First-principles data

At the r2SCAN+D4 level, 3R-NbS2 shows a magnetic moment per atom of 0.00 μ_B/atom.